Q: What does DFT (r2SCAN) give for Sb in place of Si at the interface of NiSi2(111) on Si(111), type A (1.95×10¹⁴ per cm²) (remark: a nearly equal site gives another shift; a lone dopant may differ; an idealized interface; this method failed its lab check)?
A: The segregation energy from bulk Si is -0.56 eV, the bulk-to-interface segregation energy ΔE_seg (NiSi2 bulk reference) is -1.34 eV, the relative solute energy in bulk NiSi2 (solute in bulk Si taken as zero) is 0.78 eV and the change in electron barrier height upon doping is -0.26 eV.

Task: estimate the DFT (r2SCAN) result for the AlAs/GaAs(001) heterojunction with an interfacial F interstitial (incorporated dose: 0.78x10^14 at/cm2).
Answer: bulk-to-interface segregation energy ΔE_seg (GaAs bulk reference) -0.82 eV and bulk-to-interface segregation energy ΔE_seg (AlAs bulk reference) -0.15 eV

Q: What does DFT (r2SCAN) give for an interstitial F atom at the GeO2-on-Ge(111) interface (incorporated dose: 1.79x10^14 at/cm2) (remark: another sort of site lies lower; a nearly equal site gives another shift; an idealized interface; this method failed its lab check)?
A: The segregation energy from bulk Ge is -0.86 eV.

Q: What does hybrid DFT (HSE06) give for Sb-doped NiSi(100)/Si(111) interface (Sb on Si site) (incorporated dose: 1.3x10^14 at/cm2) (remark: the contact is strongly strained; the reference site may not be converged; an idealized interface; the same calculation in r2SCAN failed its lab check)?
A: The segregation energy from bulk Si is -0.76 eV, the bulk-to-interface segregation energy ΔE_seg (NiSi bulk reference) is -0.78 eV and the relative solute energy in bulk NiSi (solute in bulk Si taken as zero) is 0.02 eV.

Task: estimate the DFT (r2SCAN) result for Bi-doped WSi2(110)/Si(001) interface (Bi on Si site) (incorporated dose: 0.56x10^14 at/cm2) (remark: the reference site may not be converged; an idealized interface; this method failed its lab check).
Answer: segregation energy from bulk Si -0.85 eV and bulk-to-interface segregation energy ΔE_seg (WSi2 bulk reference) -3.71 eV

Q: What does DFT (r2SCAN) give for Se-doped ScSi(010)/Si(001) interface (Se on Si site) (incorporated dose: 0.42x10^14 at/cm2) (remark: an idealized interface; this method failed its lab check)?
A: The segregation energy from bulk Si is -2.70 eV and the bulk-to-interface segregation energy ΔE_seg (ScSi bulk reference) is -0.44 eV.

Task: estimate the DFT (r2SCAN) result for interfacial Sn occupying the Ga site at the Au(001)/GaAs(001) contact (incorporated dose: 0.78x10^14 at/cm2) (remark: the reference site may not be converged; an idealized interface; this method failed its lab check on Si and Ge).
Answer: bulk-to-interface segregation energy ΔE_seg (GaAs bulk reference) -1.03 eV

Task: estimate the DFT (r2SCAN) result for Bi substituting for Ge or Si at the Si/Si0.75Ge0.25(001) interface (incorporated dose: 0.83x10^14 at/cm2) (remark: the alloy is an ordered stand-in).
Answer: bulk-to-interface segregation energy ΔE_seg (Si0.75Ge0.25 bulk reference) 0.00 eV and segregation energy from bulk Si -0.01 eV

Q: What does hybrid DFT (HSE06) give for Sn-doped PtSi(110)/Si(111) interface (Sn on Si site) (incorporated dose: 1.3x10^14 at/cm2) (remark: an idealized interface; the same calculation in r2SCAN failed its lab check)?
A: The segregation energy from bulk Si is -0.95 eV, the bulk-to-interface segregation energy ΔE_seg (PtSi bulk reference) is -1.15 eV, the relative solute energy in bulk PtSi (solute in bulk Si taken as zero) is 0.20 eV and the change in electron barrier height upon doping is -0.03 eV.

Q: What does DFT (r2SCAN) give for As in place of Ge at the interface of NiGe(101) on Ge(111) (1.79×10¹⁴ per cm²) (remark: a lone dopant may differ; an idealized interface; this method failed its lab check)?
A: The segregation energy from bulk Ge is -1.31 eV, the bulk-to-interface segregation energy ΔE_seg (NiGe bulk reference) is -0.58 eV, the relative solute energy in bulk NiGe (solute in bulk Ge taken as zero) is -0.73 eV and the change in electron barrier height upon doping is 0.02 eV.

Q: What does DFT (r2SCAN) give for interfacial Ge occupying the Si site in the C54-TiSi2(010)/Si(001) contact (incorporated dose: 1.35x10^14 at/cm2) (remark: the contact is strongly strained; an idealized interface; this method failed its lab check)?
A: The segregation energy from bulk Si is -0.11 eV, the segregation energy from bulk C54-TiSi2 is -0.28 eV and the difference in impurity formation energy, bulk C54-TiSi2 minus bulk Si is 0.17 eV.

Q: What does DFT (r2SCAN) give for Be substituting for Ge or Si at the Ge/Si(111) heterointerface (incorporated dose: 1.95x10^14 at/cm2)?
A: The segregation energy from bulk Si is -1.15 eV, the segregation energy from bulk Ge is 0.19 eV and the impurity energy in bulk germanium relative to bulk silicon is -1.35 eV.

Task: estimate the DFT (r2SCAN) result for Sn-doped Ti5Si3(10-11)/Si(001) interface (Sn on Si site) (incorporated dose: 0.56x10^14 at/cm2) (remark: another sort of site lies lower; the contact is strongly strained; an idealized interface; this method failed its lab check).
Answer: segregation energy from bulk Si -0.37 eV and bulk-to-interface segregation energy ΔE_seg (Ti5Si3 bulk reference) -1.37 eV

Q: What does DFT (r2SCAN) give for interfacial germanium impurity on silicon lattice sites, TiN(001) on Si(001) (incorporated dose: 0.67x10^14 at/cm2) (remark: an idealized interface; this method failed its lab check)?
A: The segregation energy from bulk Si is -0.16 eV and the change in electron barrier height upon doping is 0.00 eV.